Calculated properties

r2SCAN gives SrAu2In2 in P4/nmm an interband ε2 (3 eV) of 4.8 and an interband ε2 (5 eV) of 5.0.
r2SCAN gives AsAu4Ba2Ge3 in P-4m2, #115 an interband ε2 (3 eV) of 11 and an interband ε2 (5 eV) of 7.2.
r2SCAN predicts that ScHfZn4 in F-43m has an interband ε2 (0.5 eV) of 66, an interband ε2 (0.75 eV) of 58, an interband ε2 (1 eV) of 46, an interband ε2 (1.25 eV) of 36, an interband ε2 (1.5 eV) of 30 and an interband ε2 (2 eV) of 15.
r2SCAN+rVV10 gives the Sr-Yb-Cd-Bi compound SrYbCd2Bi4 in I4mm, #107 an interband ε2 (0.5 eV) of 69, an interband ε2 (0.75 eV) of 19, an interband ε2 (1 eV) of 12, an interband ε2 (1.25 eV) of 13, an interband ε2 (1.5 eV) of 13 and an interband ε2 (2 eV) of 18.
r2SCAN gives CaRhAl4Si2 in P4/mmm an interband ε2 (3 eV) of 19 and an interband ε2 (5 eV) of 9.1.
r2SCAN gives Mn5AuS8 in F-43m an interband ε2 (0.5 eV) of 35, an interband ε2 (0.75 eV) of 12, an interband ε2 (1 eV) of 5.6, an interband ε2 (1.25 eV) of 9.1, an interband ε2 (1.5 eV) of 11 and an interband ε2 (2 eV) of 8.2.
r2SCAN predicts that the Sr-Ir-Pt-Ga compound SrIrPtGa2 in P4/nmm, #129 has an interband ε2 (0.5 eV) of 67, an interband ε2 (0.75 eV) of 52, an interband ε2 (1 eV) of 41, an interband ε2 (1.25 eV) of 27, an interband ε2 (1.5 eV) of 23 and an interband ε2 (2 eV) of 15.
r2SCAN gives the Mg-Pd-Zn compound Mg7Pd2Zn2 in C2/m, #12 an interband ε2 (3 eV) of 7.4 and an interband ε2 (5 eV) of 2.7.
r2SCAN+rVV10 gives magnesium copper tin arsenide (MgCuSn2As4) in I-4, #82 an interband ε2 (3 eV) of 8.3 and an interband ε2 (5 eV) of 11.
r2SCAN predicts that MgHfIr4Zn2 in P4/mmm has an interband ε2 (0.5 eV) of 34, an interband ε2 (0.75 eV) of 25, an interband ε2 (1 eV) of 15, an interband ε2 (1.25 eV) of 15, an interband ε2 (1.5 eV) of 16 and an interband ε2 (2 eV) of 18.
r2SCAN predicts that the Ir-Co-Ga compound Ir2CoGa in Fm-3m, #225 has an interband ε2 (0.5 eV) of 11, an interband ε2 (0.75 eV) of 10, an interband ε2 (1 eV) of 18, an interband ε2 (1.25 eV) of 19, an interband ε2 (1.5 eV) of 18 and an interband ε2 (2 eV) of 26.
r2SCAN predicts that lanthanum manganese nitride (La3Mn2N6) in I4/mmm, #139 has an interband ε2 (0.5 eV) of 18, an interband ε2 (0.75 eV) of 9.2, an interband ε2 (1 eV) of 3.8, an interband ε2 (1.25 eV) of 4.7, an interband ε2 (1.5 eV) of 6.2 and an interband ε2 (2 eV) of 7.7.
r2SCAN+U predicts that BNiO3 in R-3c, #167 has an interband ε2 (0.5 eV) of 23, an interband ε2 (0.75 eV) of 16, an interband ε2 (1 eV) of 11, an interband ε2 (1.25 eV) of 6.5, an interband ε2 (1.5 eV) of 4.0 and an interband ε2 (2 eV) of 4.0.
r2SCAN predicts that copper titanium nitride (CuTi8N4) in C2/m, #12 has an interband ε2 (3 eV) of 13 and an interband ε2 (5 eV) of 9.2.
r2SCAN gives CaPtCuGa2 in I-4m2 an interband ε2 (3 eV) of 4.7 and an interband ε2 (5 eV) of 6.7.
r2SCAN+rVV10 gives La6Sn2ON in Fm-3m an interband ε2 (0.5 eV) of 27, an interband ε2 (0.75 eV) of 21, an interband ε2 (1 eV) of 13, an interband ε2 (1.25 eV) of 20, an interband ε2 (1.5 eV) of 12 and an interband ε2 (2 eV) of 14.
r2SCAN predicts that the Mg-Ag compound Mg5Ag in P4/mmm, #123 has an interband ε2 (3 eV) of 2.7 and an interband ε2 (5 eV) of 0.67.
r2SCAN gives La3Rh2Al4 in C2/m an interband ε2 (3 eV) of 11 and an interband ε2 (5 eV) of 6.7.
r2SCAN gives yttrium zinc silicide (Y3Zn4Si4) in Immm, #71 an interband ε2 (0.5 eV) of 18, an interband ε2 (0.75 eV) of 14, an interband ε2 (1 eV) of 19, an interband ε2 (1.25 eV) of 24, an interband ε2 (1.5 eV) of 27 and an interband ε2 (2 eV) of 20.
r2SCAN gives ZrNiSiP in P4/nmm an interband ε2 (3 eV) of 16 and an interband ε2 (5 eV) of 12.
r2SCAN+rVV10 predicts that La8NS3Se4 in R-3m, #166 has an interband ε2 (3 eV) of 2.8 and an interband ε2 (5 eV) of 5.9.
r2SCAN gives the Zr-Zn-In compound Zr4ZnIn in C2/m, #12 an interband ε2 (0.5 eV) of 67, an interband ε2 (0.75 eV) of 53, an interband ε2 (1 eV) of 36, an interband ε2 (1.25 eV) of 32, an interband ε2 (1.5 eV) of 25 and an interband ε2 (2 eV) of 19.
r2SCAN predicts that rhodium germanide (Rh3Ge2) in Cmcm, #63 has an interband ε2 (0.5 eV) of 46, an interband ε2 (0.75 eV) of 39, an interband ε2 (1 eV) of 34, an interband ε2 (1.25 eV) of 31, an interband ε2 (1.5 eV) of 26 and an interband ε2 (2 eV) of 21.
r2SCAN gives Y2Ag3 in Fdd2 an interband ε2 (0.5 eV) of 117, an interband ε2 (0.75 eV) of 63, an interband ε2 (1 eV) of 42, an interband ε2 (1.25 eV) of 30, an interband ε2 (1.5 eV) of 23 and an interband ε2 (2 eV) of 11.
r2SCAN gives the V-Mn-Ir compound V4Mn3Ir in Pmmm, #47 an interband ε2 (0.5 eV) of 68, an interband ε2 (0.75 eV) of 41, an interband ε2 (1 eV) of 31, an interband ε2 (1.25 eV) of 25, an interband ε2 (1.5 eV) of 24 and an interband ε2 (2 eV) of 21.
r2SCAN predicts that the Sr-Pt-Zn compound SrPtZn2 in Cmcm, #63 has an interband ε2 (0.5 eV) of 55, an interband ε2 (0.75 eV) of 45, an interband ε2 (1 eV) of 29, an interband ε2 (1.25 eV) of 24, an interband ε2 (1.5 eV) of 21 and an interband ε2 (2 eV) of 14.
r2SCAN gives CuLaOP in P4/nmm, #129 an interband ε2 (0.5 eV) of 10, an interband ε2 (0.75 eV) of 1.8, an interband ε2 (1 eV) of 0.30, an interband ε2 (1.25 eV) of 0.33, an interband ε2 (1.5 eV) of 0.38 and an interband ε2 (2 eV) of 2.7.
r2SCAN+rVV10 predicts that Sb2Se in P-3m1 has an interband ε2 (0.5 eV) of 30, an interband ε2 (0.75 eV) of 28, an interband ε2 (1 eV) of 22, an interband ε2 (1.25 eV) of 20, an interband ε2 (1.5 eV) of 24 and an interband ε2 (2 eV) of 37.
r2SCAN gives the Ca-Au-Sn compound Ca3Au4Sn2 in C2/m, #12 an interband ε2 (0.5 eV) of 52, an interband ε2 (0.75 eV) of 31, an interband ε2 (1 eV) of 26, an interband ε2 (1.25 eV) of 25, an interband ε2 (1.5 eV) of 19 and an interband ε2 (2 eV) of 15.
r2SCAN predicts that PdIn8Sn2 in C2/m has an interband ε2 (3 eV) of 8.1 and an interband ε2 (5 eV) of 2.5.
r2SCAN gives titanium niobium boride (Ti2NbB6) in P6/mmm, #191 an interband ε2 (3 eV) of 14 and an interband ε2 (5 eV) of 9.9.
r2SCAN predicts that the Pt-Zn-Al compound Pt3Zn2Al in Cmmm, #65 has an interband ε2 (3 eV) of 12 and an interband ε2 (5 eV) of 6.2.